{"formula": "tetragonal Cs2AgTlCl4F2", "sg": "I4/mmm", "xc": "LDA", "remark": "doubtful: it includes the strain energy of another functional's geometry", "energy of mixing from Cs2AgTlF6 and Cs2AgTlCl6 in the Fm-3m structure [meV/atom]": 31.01}